DFT results

tetragonal BaMgBiF in No. 129 | r2SCAN+rVV10 with HSE06 band edges | n-type doping limit below the CBM -0.19 eV